First-principles data

| Crystal | Space group | System | Functional | Remark | Result |
|---|---|---|---|---|---|
| ZnO (zinc(II) oxide) | - | C on the O site (C_O) | HSE06 hybrid DFT | - | (4+/3+) charge transition level above the VBM 0.59 eV; (4+/3+) charge transition level below the CBM 1.94 eV; (0/-) charge transition level above the VBM 2.19 eV; (0/-) charge transition level below the CBM 0.34 eV |
| BaPd(SO4)2 | C2/m | Cl on the O site (Cl_O), 4i site at (0.36, 0, 0.03) | r²SCAN with HSE06 band edges | - | (+/0) charge transition level above the VBM 2.01 eV; (+/0) charge transition level below the CBM 1.31 eV; (0/-) charge transition level above the VBM 2.07 eV; (0/-) charge transition level below the CBM 1.26 eV |
| SrCaSi | Pnma | Li on the Ca site (Li_Ca) | r²SCAN with HSE06 band edges | - | (0/-) charge transition level above the VBM 0.01 eV; (0/-) charge transition level below the CBM 0.84 eV |
| K2LiAlH6 | R-3m | Mg on the Li site (Mg_Li) | r²SCAN with HSE06 band edges | - | (+/0) charge transition level above the VBM 3.59 eV; (+/0) charge transition level below the CBM 0.10 eV |
| HgZn2S3 | Fdd2 | Zn interstitial (Zn_i) | HSE06 hybrid DFT | further charges may be stable | (2+/+) charge transition level above the VBM 2.04 eV; (2+/+) charge transition level below the CBM 0.07 eV; (+/0) charge transition level above the VBM 2.09 eV; (+/0) charge transition level below the CBM 0.02 eV |
| Ag2Zr(SeO3)2F2 | Cmce | Cl on the O site (Cl_O), site (0, 0.24, 0.92), multiplicity 8, Wyckoff letter f | r²SCAN with HSE06 band edges | - | (+/0) charge transition level above the VBM 1.36 eV; (+/0) charge transition level below the CBM 2.39 eV; (0/-) charge transition level above the VBM 2.11 eV; (0/-) charge transition level below the CBM 1.65 eV |
| GaPoBr | P21/c | Br antisite on the Po site (Br_Po) | DD-RSH-CAM | further charges may be stable | (+/-) charge transition level above the VBM 1.83 eV; (+/-) charge transition level below the CBM 0.81 eV |
| BaZnP2O7 (barium zinc diphosphate) | P-1 | missing Ba atom (v_Ba) | HSE06 hybrid DFT | further charges may be stable | (+/0) charge transition level above the VBM 0.39 eV; (+/0) charge transition level below the CBM 6.12 eV; (0/2-) charge transition level above the VBM 1.33 eV; (0/2-) charge transition level below the CBM 5.18 eV |
| Sr3P6O6N8 | P-3 | interstitial N | HSE06 hybrid DFT | further charges may be stable | (3+/2+) charge transition level above the VBM 0.42 eV; (3+/2+) charge transition level below the CBM 5.59 eV; (2+/+) charge transition level above the VBM 1.19 eV; (2+/+) charge transition level below the CBM 4.82 eV; (+/-) charge transition level above the VBM 1.76 eV; (+/-) charge transition level below the CBM 4.25 eV |
| cubic barium tin oxide | Pm-3m | La on the Ba site (La_Ba) | HSE06 hybrid DFT | further charges may be stable | (+/0) charge transition level above the VBM 2.51 eV; (+/0) charge transition level below the CBM 0.00 eV |
| cubic Y2O3 | Ia-3 | Ca on Y's site next to N on O's site | PBE0 | the host may rearrange around Ca_Y–N_O(+5); Ca_Y–N_O(+5) may not be converged | (5+/3+) charge transition level above the VBM 0.64 eV |
| MgCd3Te4 | I-42m | Li on the Cd site (Li_Cd), site multiplicity 2, Wyckoff letter b, coordinates 0, 0, 0.5 | HSE06 hybrid DFT | further charges may be stable | (+/-) charge transition level above the VBM 0.15 eV; (+/-) charge transition level below the CBM 1.86 eV |